Computed values

Ga₂Zr₃ in P4/mbm was studied in r²SCAN, from the Fermi surface, where its mean intraband plasma frequency equals 2.34 eV.

PbGe2 in I41/amd was studied in r²SCAN with spin-orbit coupling, where its band gap calculated with r2SCAN including spin-orbit coupling equals 0.00 eV.